Computed values

1. AgCa2O6Ru [R3, rhombohedral], absolute temperature 600 K: r²SCAN lattice heat conductivity 2.0 W m-1 K-1, κ_lat without phonon-isotope scattering 2.0 W m-1 K-1, κL at 100 nm grain size 1.8 W m-1 K-1, lattice component of thermal diffusivity 0.64 mm²/s, ρc_v 3.12 MJ/(m³ K), mode-heat-capacity-weighted average anharmonic linewidth as a percentage of frequency 7.1
2. CuScS2 [P3m1], at 600 K: r²SCAN κph ∥ a 2.3 W m-1 K-1, LTC along the b-axis 2.3 W m-1 K-1, phonon thermal conductivity parallel to c 1.6 W m-1 K-1